1. CaAu₂Sn₃ (C2/m, No. 12): r2SCAN Re ε_r at 633 nm wavelength -5.9, optical dielectric constant (imaginary part, 633 nm) 25
2. Nb₄B₃C₂ (Cmcm, No. 63): r2SCAN Nb rms displacement from equilibrium along a, ⟨u_a²⟩^(1/2), at 298 K 0.050 Å, rms displacement of Nb along the b axis at 298 K 0.048 Å, rms displacement of Nb along c at 298 K 0.049 Å, B rms displacement from equilibrium along a, ⟨u_a²⟩^(1/2), at 298 K 0.060 Å, rms displacement of B along the b axis at 298 K 0.063 Å, rms displacement of B along c at 298 K 0.057 Å
3. Cu₃ZrTe₄ (P-43m, No. 215): r2SCAN+rVV10 orbital-resolved DOS at E_F for Cu 3d (eV⁻¹ per Cu atom) 0.51, orbital-resolved DOS at E_F for Zr 4d (eV⁻¹ per Zr atom) 0.73, orbital-resolved DOS at E_F for Te 5s (eV⁻¹ per Te atom) 0.007, orbital-resolved DOS at E_F for Te 5p (eV⁻¹ per Te atom) 0.85
4. perovskite YTiO₃: PBEsol elastic stiffness coefficient c33 305 GPa, elastic stiffness coefficient c44 69.5 GPa, elastic stiffness coefficient c66 99.8 GPa
5. Cs₂ScInTe₄ (Fddd, No. 70): r2SCAN+rVV10 Sc NQCC (absolute value) 4.40 MHz, position of the highest-frequency peak in the scandium NQR spectrum 0.942 MHz, V_zz at the In nucleus -4.51 ×10²¹ V/m², In quadrupolar asymmetry parameter η_Q 0.13, In NQCC (absolute value) 84.2 MHz, position of the highest-frequency peak in the indium NQR spectrum 14.0 MHz
6. Ti₃VAl₂C₂ (P-3m1, No. 164), Ta_Ti (site 3 of 3), 5.56% Ta: r2SCAN average DOS within approximately ±0.4 eV of the Fermi level 0.426 states/eV per atom
7. Li₂Ba₂RuO₆ (C2/m, No. 12): r2SCAN net magnetic moment μ 0.2 μ_B/atom
8. Y2SnC (R-3m): PET-OMat-S (machine-learned potential) lowest optical phonon frequency at Γ (imaginary shown as negative) 66.12 cm^-1
9. Ta2RuAlN2 (P4/nmm): PBEsol lowest optical phonon frequency at Γ (imaginary shown as negative) 39.59 cm^-1
10. NaPuVF₆ (P-31c, No. 163): r2SCAN+U distance to the convex hull 70 meV per atom, theoretical density 5.40 g/cm3, formation energy E_f calculated with spin–orbit coupling (SOC) -3.454 eV/atom
11. ZrTe₅ (zirconium pentatelluride) (Cmcm, No. 63), -3% biaxial strain in the (001) plane: HSE06+D3(BJ) computed bandgap energy 0.0 eV; vs measured: unstrained ZrTe5 (Cmcm): optical gap = 0.07 eV (single crystal, sample B, sample-dependent absorption onset, optical conductivity)
12. KAcTe₂O₈ (C2/m, No. 12): r2SCAN volume 15 A^3/atom
13. Mg2TeS (P3m1), F on S's site, in the growth that favours it most: r2SCAN+rVV10 with HSE06 band edges formation energy in the +1 charge state with the Fermi level at the valence band maximum -0.38 eV, formation energy in the 0 charge state with the Fermi level at the valence band maximum 1.60 eV, formation energy in the -1 charge state with the Fermi level at the valence band maximum 3.65 eV
14. Ga3GeSbSiSe3 (P21): r2SCANh net magnetic moment μ 0.0 μ_B/atom
15. La2Pt3Sn5 (Cmc21): r2SCAN DOS at E_F 0.23 per eV per atom
16. CuSeO₃ (cupric selenite) (P-1, No. 2): r2SCAN+U distance to the convex hull 0.0 meV per atom, theoretical density 4.67 g/cm3